- CuAl2 with 6 of 16 Al atoms replaced by Zn: DFT (r2SCAN) (remark: it fails the test of stability) volumetric change from elements to compound 1.11 %, heat of formation -0.0841 eV/atom, energy relative to the lowest-energy decomposition products 0.076 eV/atom
- CuSn with Ag on 2 of 10 Cu sites and Ga on 2 of 10 Sn sites: DFT (r2SCAN) volumetric change from elements to compound -3.22 %, heat of formation -0.0169 eV/atom, energy relative to the lowest-energy decomposition products 0.041 eV/atom